Bi2Sn3Te6 (R-3m) (scheme: MBD-FI, parts: layers) was studied in HSE06+TS (on r2SCAN+rVV10's structures), where its exfoliation energy in HSE06+TS equals 15.7 meV/Å².